DFT results

At the optPBE-vdW level, TiZnAl in P-6m2 shows a conventional cell volume of 47.35 Å³ and a number of atoms in the cell of 3.